Crystal & Symmetry & Functional & Theoretical largest gap near E_F [eV] & Theoretical HOMO-LUMO energy gap ΔE_HL [eV] \\
\hline
tetragonal KMgCl3 (potassium magnesium chloride) & P4/mbm & vdW-DF-cx & 4.594 & 4.594 \\